DFT results

DFT-PBEsol predicts that Zn$_{2}$HgCdTe$_{4}$ [Cm] (-1% uniaxial strain parallel to [100]) (remark: without LO-TO splitting) has a highest phonon wavenumber at q = 0 (without LO–TO splitting) of 183 1/cm.